| Compound | Space group | Method | Result |
|---|---|---|---|
| CaZnSi | Cmcm, No. 63 | HSE06 hybrid DFT | volume of the conventional unit cell (12 atoms) 256.5 Å³ |
| Cu4Pd3Sn3 | P3m1, No. 156 | MACE-MPA-0 (machine-learned potential) | volume of the conventional unit cell 182.0 Å³; number of formula units Z 1 |